Ta3Nb3P4N2 in P1
functional: PBEsol
unit cell volume: 167.6 Å³
number of formula units Z: 1

HfZrNbN3 in P3m1
functional: PBE+D3(BJ)-ATM+SOC
unit cell volume: 136.1 Å³
number of atoms in the cell: 12
volume per atom: 11.34 Å³

Be4SbAsN6 in Cm
functional: r²SCANh
volume of the unit cell: 218.6 Å³
number of atoms in the cell: 24

PdPtSi<sub>2</sub> in Pmn2<sub>1</sub>
functional: MACE-MPA-0 (machine-learned potential)
cell volume (Z = 2): 119.6 Å³